Crystal; Space group; Theory; Remark; Result
Nb₅Ti₁₄O₄N₁₇; P1̄, no. 2; r²SCAN; -; net moment per formula unit 0.00 μB
MnO; R3m, no. 160; r²SCAN; -; magnetic moment 0.00 μB per formula unit
beta-RuP₄; -; PBE; -; magnetic moment 0.00 μB per formula unit
Mn₂Be₄B₂O₁₁; Cc, no. 9; HSE06; -; magnetic moment 0.00 μB/formula unit
Hg₃Ge₃Si₅O₁₇; P1, no. 1; r²SCAN; -; total magnetization 0.00 μB per formula unit
PbMn₃; P6₃/mmc, no. 194; HSE06; another spin order may be lower; magnetic moment per formula unit 12.90 μB
Al₂NiMg; Cmcm, no. 63; r²SCAN; -; total spin moment per formula unit 0.00 μB
Zn₄Fe₂Rb₂O₇; P4₂/mnm, no. 136; PBE+U; -; total spin moment 0.00 μB/formula unit